First-principles data

Q: What does r2SCAN+U give for monoclinic iron orthotantalate (space group P2_1/c, no. 14)?
A: The wavenumber of the softest optical phonon is 59 cm^-1.